Computed values

* Sr2La2CoW2O12 [R-3m]: DFT (HSE06) HSE06 starting-point band gap for G0W0 2.94 eV
* Nb6NiCu [I4/mmm]: r2SCAN meta-GGA ħω_p 4.35 eV, r.m.s. Fermi speed 3.45 ×10⁵ m/s, electrical resistivity times electron MFP 10.3 ×10⁻¹⁶ Ω m², ωp,min 3.56 eV, largest intraband plasma frequency 4.69 eV, ρλ product along the best axis 8.88 ×10⁻¹⁶ Ω m²
* Cu2CdGeTe2Se2 [C2]: r²SCAN+rVV10 conduction-band effective mass 0.06 m_0
* junction between β-Ga2O3 and β-In0.5Al1.5O3 (substrate: β-Al1.25In0.5Ga0.25O3(−201)): a dielectric-dependent hybrid with spin–orbit coupling (remark: this method failed a lab check: barrier for holes) valence-band edge of β-Ga2O3 above that of β-In0.5Al1.5O3 0.086 eV
* Li3Pd2Be13 [P-6m2], (11-23) surface: r2SCAN meta-GGA surface energy σ 1.94 J m-2
* CsLuCuTe3 [P21/m]: r²SCAN+rVV10 density of states at the Fermi level with spin-orbit coupling 0.39 per eV per atom
* a-B59N30H11 (1.821 g/cc): r²SCAN+rVV10 (remark: a learned potential made the glass) harmonic specific heat at 500 K 1.54 J/(g K), harmonic specific heat at 600 K 1.70 J/(g K)
* InZrPd2 [P4/mmm]: DFT (PBEsol) average volume per atom 18.0 A^3/atom
* Ba3ZnP2O [P4/mmm]: HLE17 calculated energy band gap 1.43 eV
* Zr4C3 [C2/m]: r2SCAN meta-GGA DOS(EF) 0.26 per eV per atom
* calcium orthoplumbate [Pbam], absolute temperature 300 K: r2SCAN meta-GGA frequency at which the normalised accumulated lattice thermal conductivity reaches 50% 65 1/cm, frequency at which the normalised accumulated lattice thermal conductivity reaches 90% 227 1/cm
* α-tin monoselenide [Pnma], absolute temperature 300 K: r²SCAN+rVV10 frequency at which the normalised accumulated lattice thermal conductivity reaches 50% 39 1/cm, frequency at which the normalised accumulated lattice thermal conductivity reaches 90% 129 1/cm